Calculated properties

Compound	Space group	Case	Theory	Remark	MLIP energy of adjacent coadsorbed H2O fragments (MLIP-relaxed structures) [eV]
trigonal Sc5Hf6N12	P-3m1	(0001) surface	PET-MAD, on structures that it relaxed and DFT didn't	on (0001), O next to Hf, H to N	-1.76